Compound	Functional	Remark	n-type Schottky barrier [eV]	p-type Schottky barrier [eV]
InGaP₂ (110)/Hf₂Ga₃ interface	r²SCAN with HSE06 band edges	this method failed its lab check	0.78	0.95